According to PBEsol, SrHfF6 in Fm-3m has a minimum optical phonon frequency ω_min at the Γ point (imaginary modes negative) of 29.48 cm^-1, a mean clamped-ion dielectric constant of 1.901, a long-wavelength refractive index n_∞ averaged over polarisation directions of 1.379 and a birefringence (n_e − n_o) of 0.000.
At the PBEsol level, Zr2CuPdAl2 in C2/m shows a Θ_D (elastic) of 419.2 K.
At the HSE06 level, Si2PN in P2/m shows a theoretical VBM–CBM gap of 0.81 eV.
According to LDA, MgHgTe2 in Pmn2_1 has an incompressibility of 44 GPa.